| Compound | Space group | System | Method | Remark | Result |
|---|---|---|---|---|---|
| SrAl2S4 | Fddd | holes | HSE06 with spin–orbit coupling | - | highest power factor over relaxation time (300 K) 13 ×10¹⁰ W/(m K² s); highest power factor over relaxation time (600 K) 18 ×10¹⁰ W/(m K² s); highest power factor over relaxation time (900 K) 18 ×10¹⁰ W/(m K² s) |
| Ca<sub>2</sub>MgSi<sub>2</sub>O<sub>7</sub> (dicalcium magnesium disilicate) | P-42<sub>1</sub>m, No. 113 | hole carriers | HSE06 with spin–orbit coupling | - | highest power factor over relaxation time (300 K) 21 ×10¹⁰ W/(m K² s); highest power factor over relaxation time (600 K) 34 ×10¹⁰ W/(m K² s); highest power factor over relaxation time (900 K) 36 ×10¹⁰ W/(m K² s) |
| heterogenite (cobalt oxyhydroxide) | R-3m, No. 166 | electrons as charge carriers | r2SCAN+U with spin–orbit coupling | - | highest power factor over relaxation time (300 K) 28 ×10¹⁰ W/(m K² s); highest power factor over relaxation time (600 K) 66 ×10¹⁰ W/(m K² s); highest power factor over relaxation time (900 K) 89 ×10¹⁰ W/(m K² s) |
| AuInO2 | R-3m | holes | r2SCAN with spin–orbit coupling | The undoped crystal's own electrons and holes change the coefficient by 10 μV/K or more up to 10¹⁸ per cm³ at 300 K, up to 10²⁰ at 600 K and up to 10²⁰ at 900 K, and the second set's often at heavier doping and lower temperature too. Those values hang on the gap, and on giving electrons and holes the same relaxation time. r2SCAN usually makes a gap too narrow. HSE06 gives these bands a gap of 0.95 eV | highest power factor over relaxation time (300 K) 44 ×10¹⁰ W/(m K² s); highest power factor over relaxation time (600 K) 98 ×10¹⁰ W/(m K² s); highest power factor over relaxation time (900 K) 120 ×10¹⁰ W/(m K² s) |
| TiFeRhAl | F-43m, No. 216 | electrons as charge carriers | r2SCAN with spin–orbit coupling | The undoped crystal's own electrons and holes change the coefficient by 10 μV/K or more up to 10¹⁸ per cm³ at 300 K, up to 10¹⁹ at 600 K and up to 10²⁰ at 900 K, and the second set's often at heavier doping and lower temperature too. Those values, of which some even have their sign reversed, hang on the gap, and on giving electrons and holes the same relaxation time. HSE06 gives these bands a gap of 1.28 eV | highest power factor over relaxation time (300 K) 48 ×10¹⁰ W/(m K² s); highest power factor over relaxation time (600 K) 84 ×10¹⁰ W/(m K² s); highest power factor over relaxation time (900 K) 110 ×10¹⁰ W/(m K² s) |
| AgHg2InS4 | I-42m | electrons | r2SCAN with spin–orbit coupling | The undoped crystal's own electrons and holes change the coefficient by 10 μV/K or more up to 10¹⁸ per cm³ at 600 K and up to 10¹⁹ at 900 K, and the second set's often at heavier doping and lower temperature too. Those values hang on the gap, and on giving electrons and holes the same relaxation time. r2SCAN usually makes a gap too narrow. HSE06 gives these bands a gap of 0.90 eV | highest power factor over relaxation time (300 K) 0.86 ×10¹⁰ W/(m K² s); highest power factor over relaxation time (600 K) 2.5 ×10¹⁰ W/(m K² s); highest power factor over relaxation time (900 K) 5.0 ×10¹⁰ W/(m K² s) |
| GaSbO<sub>4</sub> (gallium antimonate) | Cmmm, No. 65 | electrons as charge carriers | r2SCAN with spin–orbit coupling | - | highest power factor over relaxation time (300 K) 2.0 ×10¹⁰ W/(m K² s); highest power factor over relaxation time (600 K) 5.7 ×10¹⁰ W/(m K² s); highest power factor over relaxation time (900 K) 10 ×10¹⁰ W/(m K² s) |
| cubic silicon diarsenide | - | electrons as charge carriers | r2SCAN with spin–orbit coupling | The undoped crystal's own electrons and holes change the coefficient by 10 μV/K or more up to 10²¹ per cm³ at 300 K, up to 10²¹ at 600 K and up to 10²¹ at 900 K, and the second set's often at heavier doping and lower temperature too. Those values, of which some even have their sign reversed, hang on the overlap, and on giving electrons and holes the same relaxation time. r2SCAN can close a real gap. HSE06 gives these bands no gap | highest power factor over relaxation time (900 K) 0.00095 ×10¹⁰ W/(m K² s) |
| AgP15 | P-1 | holes | r2SCAN with spin–orbit coupling | The undoped crystal's own electrons and holes change the coefficient by 10 μV/K or more up to 10¹⁸ per cm³ at 900 K, and the second set's often at heavier doping and lower temperature too. Those values hang on the gap, and on giving electrons and holes the same relaxation time. r2SCAN usually makes a gap too narrow. HSE06 gives these bands a gap of 1.64 eV | highest power factor over relaxation time (300 K) 13 ×10¹⁰ W/(m K² s); highest power factor over relaxation time (600 K) 19 ×10¹⁰ W/(m K² s); highest power factor over relaxation time (900 K) 21 ×10¹⁰ W/(m K² s) |
| La<sub>4</sub>N<sub>2</sub>Te<sub>2</sub>S | C2/m, No. 12 | electrons as charge carriers | r2SCAN with spin–orbit coupling | The undoped crystal's own electrons and holes change the coefficient by 10 μV/K or more up to 10¹⁹ per cm³ at 900 K, and the second set's often at heavier doping and lower temperature too. Those values hang on the gap, and on giving electrons and holes the same relaxation time. r2SCAN usually makes a gap too narrow. HSE06 gives these bands a gap of 1.10 eV | highest power factor over relaxation time (300 K) 8.4 ×10¹⁰ W/(m K² s); highest power factor over relaxation time (600 K) 16 ×10¹⁰ W/(m K² s); highest power factor over relaxation time (900 K) 22 ×10¹⁰ W/(m K² s) |
| BaSb2Xe5F22 | Fmmm | electrons | r2SCAN with spin–orbit coupling | - | highest power factor over relaxation time (300 K) 4.0 ×10¹⁰ W/(m K² s); highest power factor over relaxation time (600 K) 6.2 ×10¹⁰ W/(m K² s); highest power factor over relaxation time (900 K) 6.2 ×10¹⁰ W/(m K² s) |
| Ag<sub>5</sub>BiF<sub>8</sub> | I-4m2, No. 119 | electrons as charge carriers | HSE06 with spin–orbit coupling | - | highest power factor over relaxation time (300 K) 7.9 ×10¹⁰ W/(m K² s); highest power factor over relaxation time (600 K) 18 ×10¹⁰ W/(m K² s); highest power factor over relaxation time (900 K) 30 ×10¹⁰ W/(m K² s) |
| Sr(OH)Cl (strontium hydroxychloride) | P6<sub>3</sub>mc, No. 186 | electrons as charge carriers | r2SCAN with spin–orbit coupling | - | highest power factor over relaxation time (300 K) 2.7 ×10¹⁰ W/(m K² s); highest power factor over relaxation time (600 K) 7.2 ×10¹⁰ W/(m K² s); highest power factor over relaxation time (900 K) 14 ×10¹⁰ W/(m K² s) |
| BeSnAsP | I212121 | electrons | r2SCAN with spin–orbit coupling | The undoped crystal's own electrons and holes change the coefficient by 10 μV/K or more up to 10¹⁸ per cm³ at 900 K, and the second set's often at heavier doping and lower temperature too. Those values hang on the gap, and on giving electrons and holes the same relaxation time. r2SCAN usually makes a gap too narrow. HSE06 gives these bands a gap of 1.33 eV | highest power factor over relaxation time (with a coefficient of at least 100 microvolt per K, 300 K) 7.0 ×10¹⁰ W/(m K² s); highest power factor over relaxation time (with a coefficient of at least 100 microvolt per K, 600 K) 29 ×10¹⁰ W/(m K² s) |
| Ba<sub>2</sub>CaIn<sub>2</sub>O<sub>6</sub> | I4/mmm, No. 139 | hole carriers | r2SCAN with spin–orbit coupling | - | highest power factor over relaxation time (300 K) 6.7 ×10¹⁰ W/(m K² s); highest power factor over relaxation time (600 K) 21 ×10¹⁰ W/(m K² s); highest power factor over relaxation time (900 K) 40 ×10¹⁰ W/(m K² s) |
| MgHg<sub>2</sub>S<sub>3</sub> | Cmc2<sub>1</sub>, No. 36 | hole carriers | HSE06 with spin–orbit coupling | - | highest power factor over relaxation time (300 K) 10 ×10¹⁰ W/(m K² s); highest power factor over relaxation time (600 K) 30 ×10¹⁰ W/(m K² s); highest power factor over relaxation time (900 K) 48 ×10¹⁰ W/(m K² s) |